DFT results

| Compound | Symmetry | Method | Result |
|---|---|---|---|
| SrCaAuP | F-43m | DFT-r2SCAN | nearest neighbours (Ca–Au) 3.17 Å; nearest neighbours (Sr–Au) 3.17 Å; nearest neighbours (Sr–P) 3.17 Å |
| MgCo₂S₄ (magnesium cobalt sulfide) | Fd3̄m | DFT-r2SCAN | nearest neighbours (Co–S) 2.28 Å; nearest neighbours (Mg–S) 2.41 Å |
| LaRhPb | P-62m | DFT-r2SCAN | nearest neighbours (Rh–Pb) 2.86 Å; nearest neighbours (La–Rh) 3.13 Å |
| Rb₂H₇P₃O₉ | P1̄ | DFT-r2SCAN | nearest neighbours (H–O) 1.00 Å; nearest neighbours (H–P) 1.40 Å; nearest neighbours (P–O) 1.49 Å; nearest neighbours (Rb–O) 2.87 Å |
| V₄MnAl | C2/m | DFT-r2SCAN | nearest neighbours (V–V) 2.50 Å; nearest neighbours (V–Mn) 2.52 Å; nearest neighbours (Mn–Al) 2.61 Å |
| Na₆PdF₁₂ | P1̄ | DFT-r2SCAN | nearest neighbours (Pd–F) 1.92 Å; nearest neighbours (F–F) 1.99 Å; nearest neighbours (Na–F) 2.15 Å |
| Ba12Pd5O2 | C2/m | DFT-r2SCAN | nearest neighbours (Ba–O) 2.76 Å; nearest neighbours (Ba–Pd) 3.10 Å |
| RbLiGa2H8 | R-3 | DFT-r2SCAN | nearest neighbours (Ga–H) 1.58 Å; nearest neighbours (Li–H) 2.03 Å; nearest neighbours (Rb–H) 2.93 Å |
| BaZrF₆ (barium hexafluorozirconate) | R3̄ | DFT-r2SCAN | nearest neighbours (Zr–F) 2.02 Å; nearest neighbours (Ba–F) 2.79 Å |
| GdRhSi₃ | I4mm | DFT-r2SCAN | nearest neighbours (Rh–Si) 2.33 Å; nearest neighbours (Gd–Si) 3.06 Å |
| K₂TlCuBr₄ | Cmcm | r²SCAN+rVV10 | nearest neighbours (Cu–Br) 2.46 Å; nearest neighbours (K–Br) 3.10 Å; nearest neighbours (Tl–Br) 3.34 Å |
| TlAgPuTe3 | Cmcm | r²SCAN+rVV10 | nearest neighbours (Ag–Te) 2.76 Å; nearest neighbours (Pu–Te) 3.08 Å; nearest neighbours (Tl–Te) 3.48 Å |
| Nb₅Pd | Cmmm | DFT-r2SCAN | nearest neighbours (Nb–Nb) 2.76 Å; nearest neighbours (Nb–Pd) 2.82 Å |
| TlCaAsI₆ | P312 | r²SCAN+rVV10 | nearest neighbours (As–I) 2.88 Å; nearest neighbours (Ca–I) 3.10 Å; nearest neighbours (Tl–I) 3.41 Å |
| Mg3TiNi4 | P4/mmm | DFT-r2SCAN | nearest neighbours (Ti–Ni) 2.51 Å; nearest neighbours (Mg–Ni) 2.62 Å |
| V₂Ru₃Ir | P2/m | DFT-r2SCAN | nearest neighbours (V–Ru) 2.52 Å; nearest neighbours (V–Ir) 2.58 Å |
| Dion–Jacobson layered perovskite RbPb₂Nb₃O₁₀ | - | DFT-r2SCAN | nearest neighbours (Nb–O) 1.76 Å; nearest neighbours (Pb–O) 2.65 Å; nearest neighbours (Rb–O) 3.16 Å |
| SrPd2Al10 | Cmcm | DFT-r2SCAN | nearest neighbours (Pd–Al) 2.61 Å; nearest neighbours (Al–Al) 2.62 Å; nearest neighbours (Sr–Al) 3.26 Å |
| Dy2SiAt2 | R-3m | r²SCAN+rVV10 | nearest neighbours (Dy–Si) 2.88 Å; nearest neighbours (Dy–At) 3.22 Å |
| Hf₃Cu₂ | I4/mmm | DFT-r2SCAN | nearest neighbours (Cu–Cu) 2.59 Å; nearest neighbours (Hf–Cu) 2.76 Å; nearest neighbours (Hf–Hf) 3.11 Å |
| La₈RhZn₂ | C2/m | DFT-r2SCAN | nearest neighbours (La–Rh) 2.98 Å; nearest neighbours (La–Zn) 3.03 Å |
| Nb₂Ni₃Ru₃ | Pmmm | DFT-r2SCAN | nearest neighbours (Ni–Ni) 2.61 Å; nearest neighbours (Nb–Ru) 2.62 Å; nearest neighbours (Ni–Ru) 2.63 Å |
| TbBe₃P₃ | R3̄ | DFT-r2SCAN | nearest neighbours (Be–P) 2.21 Å; nearest neighbours (Tb–P) 2.79 Å |
| NiIn₆Bi₂ | P6̄2m | r²SCAN+rVV10 | nearest neighbours (Ni–In) 2.76 Å; nearest neighbours (In–Bi) 3.14 Å |
| cubic perovskite lanthanum titanium trioxide | - | DFT-r2SCAN | nearest neighbours (Ti–O) 1.97 Å; nearest neighbours (La–O) 2.78 Å |
| ThFe₄Sb₁₂ | Im3̄ | DFT-r2SCAN | nearest neighbours (Fe–Sb) 2.53 Å; nearest neighbours (Th–Sb) 3.39 Å |
| Sr₁₀O(PO₄)₆ | P3 | DFT-r2SCAN | nearest neighbours (P–O) 1.54 Å; nearest neighbours (Sr–O) 2.35 Å |
| RbSrHgCl₅ | C2/c | r²SCAN+rVV10 | nearest neighbours (Hg–Cl) 2.50 Å; nearest neighbours (Sr–Cl) 2.77 Å; nearest neighbours (Rb–Cl) 3.18 Å |
| Y₂TaRu₅Si₂ | P4/mbm | DFT-r2SCAN | nearest neighbours (Ru–Si) 2.38 Å; nearest neighbours (Ta–Ru) 2.72 Å; nearest neighbours (Y–Si) 2.85 Å |
| Na₂MgSiO₄ | Pc | DFT-r2SCAN | nearest neighbours (Si–O) 1.64 Å; nearest neighbours (Mg–O) 1.93 Å; nearest neighbours (Na–O) 2.25 Å |
| La₃Ir₂Ga₉ | Immm | DFT-r2SCAN | nearest neighbours (Ir–Ga) 2.56 Å; nearest neighbours (Ga–Ga) 2.63 Å; nearest neighbours (La–Ga) 3.16 Å; nearest neighbours (La–Ir) 3.16 Å |
| ZrIrPtIn | I-4m2 | DFT-r2SCAN | nearest neighbours (Ir–In) 2.87 Å; nearest neighbours (Zr–Ir) 2.87 Å; nearest neighbours (Zr–Pt) 2.87 Å |